Computed values

Q: What does r²SCAN+U+rVV10 shifted to the HSE06 gap give for Ti3SBr4Cl3 [P3, #143]?
A: The ordinary-ray index of refraction at a wavelength of 589 nm is 2.48 and the refractive index for 589 nm light polarised parallel to the c-axis is 2.14.

Q: What does r²SCAN shifted to the HSE06 gap give for SmDyEr2N4 [P2/m, #10]?
A: The refractive index n for 589 nm light polarised almost normal to the a–b plane is 2.88, the n(589 nm) at 3° from the a axis is 2.88 and the b-axis refractive index at 589 nm is 2.89.

Q: What does r²SCAN+rVV10 shifted to the HSE06 gap give for PoCl6F2 [P-1, #2]?
A: The n(589 nm) at 3° from the a axis is 1.77, the refractive index at 589 nm in a direction 31° from the b axis is 2.22 and the principal index of refraction at λ = 589 nm with vibration direction 38° from c is 2.59.

Q: What does r²SCAN+rVV10 shifted to the HSE06 gap give for C14H10Cl3NO4 [C2, #5]?
A: The n(589 nm) at 12° from the a axis is 1.58, the b-axis refractive index at 589 nm is 1.89 and the principal index of refraction at λ = 589 nm with vibration direction 31° from c is 1.98.

Task: estimate the r²SCAN+rVV10 shifted to the HSE06 gap result for BaAu2SnS4 [I222, #23].
Answer: n (E ∥ a, λ = 589 nm) 2.86, b-axis refractive index at 589 nm 2.81 and refractive index for 589 nm light polarised parallel to the c-axis 2.65

Task: estimate the r²SCAN+U shifted to the HSE06 gap result for Sr3Fe2IrO9 [C2/m, #12].
Answer: n(589 nm) at 10° from the a axis 2.14, principal index of refraction at λ = 589 nm with vibration direction 28° from c 2.12 and b-axis refractive index at 589 nm 3.07

Q: What does r²SCAN+rVV10 shifted to the HSE06 gap give for SrHAt [P4/nmm, #129]?
A: The ordinary-ray index of refraction at a wavelength of 589 nm is 2.22 and the refractive index for 589 nm light polarised parallel to the c-axis is 2.24.

Q: What does r²SCAN shifted to the HSE06 gap give for BaC4O4 (barium squarate) [I4/mcm, #140]?
A: The ordinary-ray index of refraction at a wavelength of 589 nm is 1.81 and the refractive index for 589 nm light polarised parallel to the c-axis is 2.05.

Q: What does r²SCAN+U shifted to the HSE06 gap give for Na2Co(CO3)(SO4) [P21]?
A: The b-axis refractive index at 589 nm is 1.52, the refractive index at 589 nm nearly parallel to a* is 1.57 and the principal index of refraction at λ = 589 nm with vibration direction 7° from c is 1.62.

Task: estimate the r²SCAN+rVV10 shifted to the HSE06 gap result for AgTeS2O8 [C2/m].
Answer: refractive index at 589 nm nearly parallel to a* 1.90, refractive index at 589 nm in a direction 8° from the b axis 2.10 and principal index of refraction at λ = 589 nm with vibration direction 7° from c 2.16

Task: estimate the r²SCAN shifted to the HSE06 gap result for CaNpZr2O8 [Cmmm, #65].
Answer: n (E ∥ a, λ = 589 nm) 2.14, b-axis refractive index at 589 nm 2.11 and refractive index for 589 nm light polarised parallel to the c-axis 2.20

Task: estimate the r²SCAN+rVV10 shifted to the HSE06 gap result for Cs4InSbCl12 [P4/mmm].
Answer: ordinary-ray index of refraction at a wavelength of 589 nm 1.84 and refractive index for 589 nm light polarised parallel to the c-axis 1.86

Task: estimate the r²SCAN shifted to the HSE06 gap+SOC result for CsPaN2 [R-3m, #166].
Answer: ordinary-ray index of refraction at a wavelength of 589 nm 2.70 and refractive index for 589 nm light polarised parallel to the c-axis 2.42

Q: What does r²SCAN+rVV10 shifted to the HSE06 gap give for KInP2S7 [C2]?
A: The refractive index n for 589 nm light polarised normal to (001) is 2.30, the b-axis refractive index at 589 nm is 2.35 and the n (E ∥ a, λ = 589 nm) is 2.38.

Task: estimate the r²SCAN shifted to the HSE06 gap result for WO3 (tungsten trioxide) [P21/c, #14].
Answer: n(589 nm) at 4° from the a axis 2.29, b-axis refractive index at 589 nm 2.32 and refractive index n for 589 nm light polarised almost normal to the a–b plane 2.44
Measurements on WO3 (phase not stated) find a refractive index of 2 (at 2000 nm, probably evaporated film).

Task: estimate the r²SCAN shifted to the HSE06 gap result for TaVO5 [Pnma].
Answer: n (E ∥ a, λ = 589 nm) 2.12, b-axis refractive index at 589 nm 2.13 and refractive index for 589 nm light polarised parallel to the c-axis 2.11

Q: What does r²SCAN+rVV10 shifted to the HSE06 gap give for BiIn2Se4I [Pnma, #62]?
A: The n (E ∥ a, λ = 589 nm) is 3.45, the b-axis refractive index at 589 nm is 3.46 and the refractive index for 589 nm light polarised parallel to the c-axis is 3.22.

Task: estimate the r²SCAN+rVV10 shifted to the HSE06 gap result for KPuH2Br8 [P-1].
Answer: n(589 nm) at 33° from the a axis 1.75, refractive index at 589 nm in a direction 33° from the b axis 2.19 and principal index of refraction at λ = 589 nm with vibration direction 50° from c 2.28

Q: What does r²SCAN+U shifted to the HSE06 gap give for Cr2SiO4 [Fddd]?
A: The n (E ∥ a, λ = 589 nm) is 1.90, the b-axis refractive index at 589 nm is 2.01 and the refractive index for 589 nm light polarised parallel to the c-axis is 1.92.

Task: estimate the r²SCAN shifted to the HSE06 gap result for Ba2SrTi3O9 [Cmm2, #35].
Answer: n (E ∥ a, λ = 589 nm) 2.33, b-axis refractive index at 589 nm 2.33 and refractive index for 589 nm light polarised parallel to the c-axis 2.27

Task: estimate the r²SCAN+rVV10 shifted to the HSE06 gap result for C6H6O2S [P21/c, #14].
Answer: principal index of refraction at λ = 589 nm with vibration direction 13° from c 1.91, b-axis refractive index at 589 nm 2.02 and n(589 nm) at 23° from the a axis 2.30

Q: What does r²SCAN+rVV10 shifted to the HSE06 gap give for Tl2NdPmSe4 [P2/m, #10]?
A: The b-axis refractive index at 589 nm is 2.98, the n (E ∥ a, λ = 589 nm) is 2.99 and the refractive index n for 589 nm light polarised normal to (001) is 3.04.

Q: What does r²SCAN shifted to the HSE06 gap give for Na2CeNpS4 [P2/m, #10]?
A: The refractive index n for 589 nm light polarised normal to (001) is 2.19, the refractive index at 589 nm in a direction 23° from the b axis is 2.54 and the n(589 nm) at 23° from the a axis is 2.64.

Q: What does r²SCAN shifted to the HSE06 gap give for La2O2(SO4) (lanthanum oxysulfate) [C2/c, #15]?
A: The refractive index n at 589 nm for polarisation normal to (100) is 1.84, the refractive index for 589 nm light polarised parallel to the c-axis is 1.87 and the b-axis refractive index at 589 nm is 1.87.

Q: What does r²SCAN shifted to the HSE06 gap give for CsCaPO4 [P21/m]?
A: The b-axis refractive index at 589 nm is 1.62, the principal index of refraction at λ = 589 nm with vibration direction 35° from c is 1.63 and the n(589 nm) at 17° from the a axis is 1.64.

Q: What does r²SCAN+rVV10 shifted to the HSE06 gap give for BaHgBr4 [I41/a]?
A: The ordinary-ray index of refraction at a wavelength of 589 nm is 2.05 and the refractive index for 589 nm light polarised parallel to the c-axis is 2.00.

Task: estimate the r²SCAN+rVV10 shifted to the HSE06 gap result for HfBr4 [P2/c].
Answer: n(589 nm) at 33° from the a axis 2.05, b-axis refractive index at 589 nm 2.08 and principal index of refraction at λ = 589 nm with vibration direction 52° from c 2.15

Q: What does r²SCAN shifted to the HSE06 gap give for K4SnO3 [Pbca, #61]?
A: The n (E ∥ a, λ = 589 nm) is 1.98, the b-axis refractive index at 589 nm is 1.95 and the refractive index for 589 nm light polarised parallel to the c-axis is 1.90.

Q: What does r²SCAN+rVV10 shifted to the HSE06 gap give for Sr3Sb2Te2S4 [R-3m]?
A: The ordinary-ray index of refraction at a wavelength of 589 nm is 4.21 and the refractive index for 589 nm light polarised parallel to the c-axis is 3.48.

Task: estimate the r²SCAN+rVV10 shifted to the HSE06 gap result for Rb2GeBr2Cl4 [I4/mmm, #139].
Answer: ordinary-ray index of refraction at a wavelength of 589 nm 1.84 and refractive index for 589 nm light polarised parallel to the c-axis 1.92

Q: What does r²SCAN shifted to the HSE06 gap+SOC give for Pb3Se2At2 [C2/m]?
A: The principal index of refraction at λ = 589 nm with vibration direction 44° from c is 4.13, the b-axis refractive index at 589 nm is 4.40 and the n(589 nm) at 35° from the a axis is 4.68.

Task: estimate the r²SCAN shifted to the HSE06 gap result for CeRuH6 [R-3m, #166].
Answer: ordinary-ray index of refraction at a wavelength of 589 nm 3.57 and refractive index for 589 nm light polarised parallel to the c-axis 3.91